NpZnKS₃ (No. 63); r2SCAN+rVV10; band centre from the valence band top (filled shells, Np 5f): -0.83 eV; electrons per atom (filled shells, S 3p): 4.9; band centre from the valence band top (filled shells, S 3p): -3.72 eV
CdCuAgSiSe₄ (No. 82), Cr_{Cu} defect; r2SCAN with HSE06 band edges (remark: further charges may be stable); transition level above valence band (+1/0): 0.95 eV; transition level below conduction band (+1/0): 0.42 eV
C₈H₁₄O₆ (No. 4); r2SCAN+rVV10; electrons per atom (filled shells, C 2p): 2.6; band centre from the valence band top (filled shells, C 2p): -5.07 eV; electrons per atom (filled shells, H 1s): 0.6; band centre from the valence band top (filled shells, H 1s): -5.13 eV; electrons per atom (filled shells, O 2p): 4.7; band centre from the valence band top (filled shells, O 2p): -3.86 eV
AgPt₂La₇ (No. 127); DFT-r2SCAN; field gradient Vzz (Ag): 3.03 ×10²¹ V/m²
tavorite LiNiSO₄F, at T = 300 K; r2SCAN+U; frequency below which heat is carried in 100 nm grains (50%): 74 cm-1; frequency below which heat is carried in 100 nm grains (90%): 203 cm-1
MgS₂O₆F₂ (No. 147); r2SCAN+rVV10; gap slope with pressure: 83.8 meV/GPa; theoretical gap slope with log volume: -1.87 eV; theoretical least direct gap slope with log volume: -3.48 eV; hydrostatic bulk modulus: 22.3 GPa
Cmcm NbB(001) on top of R3̄m Bi₃Se₄(0001); r2SCAN+rVV10; work of separation: 2.11 J/m²; shortest distance across: 1.99 Å; contact potential: -1.55 eV
AlZn₂CuTe₄ (No. 121), In_{Al} defect, substituted fraction x = 1/5; DFT-HSE06; theoretical widest gap near the Fermi level: 2.008 eV; theoretical gap between filled and empty levels: 2.008 eV
Ni₆BSi₂ (No. 157), Ga_{Si} defect, substituted fraction x = 1/6; DFT-HSE06; substitution energy: 0.88 eV
CoAsS (P213); DFT-HSE06; theoretical least direct gap: 2.09 eV; theoretical band gap with spin-orbit coupling: 1.73 eV; vs observed: CoAsS (cobaltite, Pca21): band gap 0.6 eV (298 K)
TaNb4Ru5 (P2/m), +2.4% uniaxial strain along [001]; DFT-PBEsol (remark: doubtful); energy relative to the unstrained cell: 6.351 meV/atom
AlFeGe (No. 129); DFT-r2SCAN; bulk modulus: 89 GPa
LiAt·H₂O (No. 51); DFT-HSE06; theoretical band gap: 3.49 eV
Cu₄PdU (No. 216); SevenNet-l3i5 (machine-learned potential); volume: 14.6 Å³ per atom
SrCaSn4Se6 (C2/m); optB86b-vdW (remark: doubtful); electron effective mass: 0.17 electron masses
GaCa₃As₃ (No. 62); DFT-r2SCAN; rms displacement at 298 K (Ca, a): 0.104 Å; rms displacement at 298 K (Ca, b): 0.101 Å; rms displacement at 298 K (Ca, c): 0.107 Å; rms displacement at 298 K (Ga, a): 0.096 Å; rms displacement at 298 K (Ga, b): 0.091 Å; rms displacement at 298 K (Ga, c): 0.096 Å
WMnO₄ (No. 119); DFT-r2SCAN; mean spins with what they induce (Mn): 4.9 μB
CuRu₂ (No. 139); vdW-DF-C09; volume: 13.0 Å³ per atom
CuHf₂ (No. 12); DFT-r2SCAN; resistivity times mean free path along worst axis: 27.5 ×10⁻¹⁶ Ω m²
YLiGe₂O₆ (No. 15); DFT-HSE06; theoretical band gap: 5.59 eV
BeSnP2 (I-42d), electrons; r2SCAN with spin–orbit coupling; Seebeck coefficient at 300 K (doping 1e+18 per cm³): -459 μV/K; Seebeck coefficient at 300 K (doping 1e+19 per cm³): -264 μV/K; Seebeck coefficient at 300 K (doping 1e+20 per cm³): -97 μV/K; Seebeck coefficient at 300 K (doping 1e+21 per cm³): -41 μV/K
BaMgAsF (P4/nmm), Al on Mg's site; DFT-HSE06; transition level above valence band (+1/0): 2.17 eV; transition level below conduction band (+1/0): 0.03 eV
Eu₂STe (No. 123); DFT-PBEsol; magnetic moment: 3.48 μB per atom
AgLaMgCa (No. 99), (110) slab, slab thickness = 8.0 Å; DFT-HSE06; density of states within about 0.2 eV of the Fermi level: 0.667 states/eV per atom